* Al2B3N4P (space group Imm2): PBEsol (remark: without LO-TO splitting) highest phonon wavenumber at q = 0 (without LO–TO splitting) 1007 cm-1
* tetragonal SnSrF4 (space group P4/nmm): r2SCAN+rVV10 (remark: without LO-TO splitting) highest phonon wavenumber at q = 0 (without LO–TO splitting) 476 cm-1
* rhombohedral Ga2InBN4 (space group R3m): PBEsol (remark: without LO-TO splitting) highest phonon wavenumber at q = 0 (without LO–TO splitting) 1122 cm-1
* cubic AlFe3 (space group Fm-3m): MACE-MPA-0 (machine-learned potential) (remark: without LO-TO splitting) highest phonon wavenumber at q = 0 (without LO–TO splitting) 330 cm-1
* tetragonal Al4Ga3InEu2Ba2 (space group I4mm): PBEsol (remark: without LO-TO splitting) highest phonon wavenumber at q = 0 (without LO–TO splitting) 264 cm-1
* SrCaSc4O8 (space group F-43m), +0.75% biaxial strain in the (110) plane: r2SCAN (remark: without LO-TO splitting) highest phonon wavenumber at q = 0 (without LO–TO splitting) 642 cm-1
* tetragonal Sr4BaTe5 (space group I4/mmm): r2SCAN+rVV10 (remark: without LO-TO splitting) highest phonon wavenumber at q = 0 (without LO–TO splitting) 144 cm-1
* orthorhombic In4P3As (space group Pmm2): PBEsol (remark: without LO-TO splitting) highest phonon wavenumber at q = 0 (without LO–TO splitting) 326 cm-1
* zinc-blende MgTe: r2SCAN+rVV10 (remark: without LO-TO splitting) highest phonon wavenumber at q = 0 (without LO–TO splitting) 242 cm-1; vs measured: MgTe (phase not stated): zone-centre TO phonon = 235 cm⁻¹ (300 K, Raman spectroscopy)
* AuAg4Sn (space group C2/m): PET-OMat-S (machine-learned potential) (remark: without LO-TO splitting) highest phonon wavenumber at q = 0 (without LO–TO splitting) 140 cm-1
* monoclinic HgZn4S4Te (space group Cm): Stillinger-Weber (force field) (remark: without LO-TO splitting) highest phonon wavenumber at q = 0 (without LO–TO splitting) 452 cm-1
* tetragonal AgAuPdCa (space group I-4m2): PET-MAD-S 1.6 (machine-learned potential) (remark: without LO-TO splitting) highest phonon wavenumber at q = 0 (without LO–TO splitting) 219 cm-1
* tetragonal WO2 (space group P4_2/mnm): r2SCAN+U (remark: without LO-TO splitting) highest phonon wavenumber at q = 0 (without LO–TO splitting) 658 cm-1
* trigonal Rh2SrO6 (space group P-31m): PBEsol+U (remark: without LO-TO splitting) highest phonon wavenumber at q = 0 (without LO–TO splitting) 636 cm-1
* trigonal WTiS2Te2 (space group P3m1): rVV10 (remark: without LO-TO splitting) highest phonon wavenumber at q = 0 (without LO–TO splitting) 371 cm-1
* rhombohedral TiCaSb2 (space group R3m): MACE-MPA-0 (machine-learned potential) (remark: without LO-TO splitting) highest phonon wavenumber at q = 0 (without LO–TO splitting) 200 cm-1